DFT results

Ge2BiInTe5 [Cm]
functional: HSE06
volume of the conventional unit cell: 591.5 Å³
number of formula units Z: 2

TiWC₂ [No. 160]
functional: HSE06
volume of the conventional unit cell (hexagonal axes, Z = 3): 121.6 Å³
volume per atom: 10.14 Å³

ordered PbTe₀.₅Se₀.₅ [No. 123]
functional: PET-OMAD-S (machine-learned potential)
volume of the conventional unit cell (4 atoms): 124.5 Å³

FeCu4S5 [I-4]
functional: BEEF-vdW
volume of the conventional unit cell (Z = 2): 364.0 Å³

galena (PbS) [Fm-3m]
functional: r²SCAN+rVV10
volume of the conventional unit cell: 209.8 Å³
number of formula units Z: 4

Cu3BrCl2 [P3m1]
functional: r²SCAN+rVV10
volume of the conventional unit cell (6 atoms): 119.5 Å³

Y₂Ge₂O₅ [No. 164]
functional: LDA
volume of the conventional unit cell (9 atoms): 126.8 Å³

BaCaSn2Sb4 [Pmc21]
functional: r2SCAN
volume of the conventional unit cell: 1056 Å³
number of formula units Z: 4